Calculated properties

1. rhombohedral In2PAs (space group R3m): WC unit-cell volume (hexagonal axes) 327.5 Å³, number of formula units Z 3, volume per atom 27.29 Å³
2. monoclinic La2Cd3Ga2 intermetallic (space group C2/m): SevenNet-0 (machine-learned potential) unit-cell volume (14 atoms) 349.7 Å³, volume per atom 24.98 Å³
3. ZnHgSTe (space group R3m): PET-OMAD-S (machine-learned potential) unit-cell volume (hexagonal axes) 318.2 Å³, number of formula units Z 3, volume per atom 26.51 Å³
4. Y4MgZnSe8 (space group F-43m): GGA-PBE unit-cell volume 1559 Å³, number of formula units Z 4
5. K2Pt3Pb (space group P63/mmc): r²SCAN unit-cell volume (12 atoms) 261.6 Å³
6. CoNi3 (space group Cmmm): MEAM (force field) unit-cell volume (Z = 2) 87.82 Å³, volume per atom 10.98 Å³
7. Co2Ge3O8 (space group Pmn21): r2SCAN+U unit-cell volume 268.8 Å³, number of atoms in the cell 26
8. Rb2HfBr4I2 (space group C2/m): CAM-B3LYP unit-cell volume 739.1 Å³, number of formula units Z 2
9. hexagonal zinc indium nitride (Zn3In2N4) (space group P63/mmc): r2SCAN+rVV10 unit-cell volume 240.7 Å³, number of formula units Z 2
10. tetragonal PbCu8Ca4GeAs6 (space group I-42m): HSE03 unit-cell volume (40 atoms) 740.9 Å³
11. Ge2Si5C (space group P3m1): r²SCAN unit-cell volume 145.2 Å³, number of atoms in the cell 8, volume per atom 18.15 Å³
12. CmAt2 (space group R3m): r2SCAN+rVV10 unit-cell volume (hexagonal axes) 355.8 Å³, number of atoms in the cell 9
13. CaLaAlSi (space group Amm2): GGA-PBEsol unit-cell volume 206.9 Å³, number of formula units Z 2, volume per atom 25.86 Å³
14. PtNiSi (space group P3m1): HSE unit-cell volume 79.73 Å³, number of formula units Z 2
15. cubic TaRuFeTl intermetallic (space group F-43m): N12 unit-cell volume (16 atoms) 244.5 Å³, volume per atom 15.28 Å³
16. monoclinic NbTaO4Cl2 (space group P21/m): r2SCAN+rVV10 unit-cell volume 252.5 Å³, number of atoms in the cell 16